First-principles data

DFT (r2SCAN) gives triclinic CuVO3F (space group P-1) (at 300 K) a median speed (heat carriers along the worst direction) of 1.7 km/s and a median lifetime (heat carriers along the worst direction) of 4.5 ps. DFT (LDA) gives tetragonal SrPd2SiAs (space group I4mm) a density of states within about 0.2 eV of the Fermi level of 0.465 states/eV per atom. r2SCAN+rVV10 with HSE06 band edges predicts that AgI(110) [F-43m]/CaF2(110) [Fm-3m] has a valence offset (film less substrate) of 4.08 eV and a conduction offset (film less substrate) of -3.14 eV. DFT (r2SCAN) gives tetragonal Y2MgRh4P3 (space group P-4m2) a states at the Fermi level of 0.36 per eV per atom. DFT (r2SCAN) gives triclinic In(SeO3)(OH) (space group P-1) an elastic constant (C44) of 17.4 GPa, an elastic constant (C55) of 24.8 GPa, an elastic constant (C66) of 28.3 GPa, an elastic constant (C14) of -3.1 GPa, an elastic constant (C15) of -3.7 GPa and an elastic constant (C16) of 1.4 GPa. DFT (r2SCAN) predicts that RbKSnO3 (space group C2/c) has an electron density of states mass of 0.44 m_e, an effective density of conduction states at 300 K of 7.2e+18 per cm³, a distance to the next conduction band of 2.89 eV, a hole mass of 4.5 m_e, a hole density of states mass of 9.0 m_e and an effective density of valence states at 300 K of 6.8e+20 per cm³. DFT (PBEsol) gives trigonal Sc2MnCo3 (space group P-3m1) a density of states within about 0.2 eV of the Fermi level of 0.422 states/eV per atom, a spin polarisation near the Fermi level of 41.27 % and a largest spin moment on one atom of 3.022 μB. r2SCAN + SOC gives rhombohedral BaCdPH (space group R-3m) a r2SCAN gap with the coupling of 1.03 eV. dielectric-dependent PBE0 predicts that a-Y0.7La0.3O1.5 on top of GaN (remark: a learned potential made the glass) has a calculated insulator gap of 5.429 eV. DFT (r2SCAN) predicts that cubic KBaEuWO6 (space group F-43m) has a site moments (Eu) of 5.91 μB. DFT (r2SCAN) predicts that orthorhombic CdSnAs2 (space group Pmn2_1) has a density of 5.516 g/cm³ and a mean distance to the nearest neighbour of 2.592 Å. As measured, CdSnAs2 (chalcopyrite, I-42d) has a density of 5.716 g/cm³ (X-ray). r2SCAN with HSE06 band edges predicts that titanium-site nickel in TiO2(B) (space group C2/m) (site 4i at 0.1 0 0.21) has a unpaired electrons (charge +3) of 1, a unpaired electrons (charge +2) of 0.00, a unpaired electrons (charge 0) of 0.00, a unpaired electrons (charge -1) of 1 and a unpaired electrons (charge -2) of 2. BLYP predicts that tetragonal Nb2Si (space group I4/mcm) has a volume of 17 Å³/atom. r2SCAN with HSE06 band edges predicts that Mn on Zn's site in Cs3ZnH5 (space group I4/mcm) has a transition level above valence band (+1/0) of 0.30 eV, a transition level below conduction band (+1/0) of 3.40 eV, a transition level above valence band (0/-1) of 3.50 eV and a transition level below conduction band (0/-1) of 0.20 eV. r2SCAN+U gives orthorhombic MnSO4 (space group Pmn2_1) a bulk over shear modulus of 2.07, a longitudinal sound speed of 5.77 km/s, a transverse sound speed of 3.13 km/s, a mean sound speed of 3.49 km/s, a Debye temperature of 459 K and a minimum lattice thermal conductivity of 1.3 W/(m K). DFT (PBEsol) gives monoclinic Fe3CoPt4 (space group C2/m) a volume of 13 Å³/atom.